First-principles data

| Crystal | Symmetry | Functional | net spin moment [μB/atom] |
|---|---|---|---|
| sodium indium oxide NaInO2 | R-3m | r²SCAN+rVV10 | 0.00 |
| gadolinium cobalt boride GdCoB4 | Pbam | r²SCAN | 0.00 |